DFT results

HISS predicts that Ta$_{2}$Nb$_{2}$Pt (space group Cm, no. 8) has a unit-cell volume of 172.4 Å³ and a number of atoms in the cell of 10.
r2SCAN meta-GGA predicts that MgZn$_{3}$Se$_{4}$ (space group I$\bar{4}$2m, no. 121) has a unit-cell volume of 377.1 Å³ and a number of formula units Z of 2.
r2SCAN meta-GGA gives LiNbCoAl (space group P$\bar{4}$3m, no. 215) a unit-cell volume of 214.9 Å³ and a number of atoms in the cell of 16.
CHGNet 0.3.0 (machine-learned potential) gives BaPbUCoO$_{6}$ (space group F$\bar{4}$3m, no. 216) a unit-cell volume of 585.1 Å³ and a number of atoms in the cell of 40.